Calculations on InAl₂SnSe₆ (C2/c) with r2SCAN+rVV10 yield a bulk resistivity times mean free path along the axis where the product is largest of 219 ×10⁻¹⁶ Ω m².
With r²SCAN, we obtain for LaAuIn4 (Cmcm) a bulk resistivity times mean free path along the axis where the product is largest of 24.6 ×10⁻¹⁶ Ω m².
With r²SCAN, we obtain for Sr₂Pt₇Al₁₂ (P-6) a bulk resistivity times mean free path along the axis where the product is largest of 36.8 ×10⁻¹⁶ Ω m².
With r²SCAN, we obtain for Pd₂V₃TeS₆ (P-62m) a bulk resistivity times mean free path along the axis where the product is largest of 60.3 ×10⁻¹⁶ Ω m².